According to r²SCAN, AgCoS2 (space group R3m) has a unit cell volume (hexagonal axes, Z = 3) of 196.4 Å³. According to GGA-PBEsol, Co2NiAl4 (space group R3m) has a unit cell volume (hexagonal axes, Z = 3) of 264.2 Å³ and a volume per atom of 12.58 Å³. At the HSE level, SnGeO4 (space group Cmmm) shows a unit cell volume of 127.3 Å³ and a number of formula units Z of 2. At the HSE06+D3 level, OsTe2 (space group Pa-3) shows a unit cell volume (12 atoms) of 252.1 Å³ and a volume per atom of 21.01 Å³.